At the PBEsol level, ordered Mg2Si0.5Ge0.5 in P4/nmm (2/2 superlattice) shows an incompressibility of 55 GPa.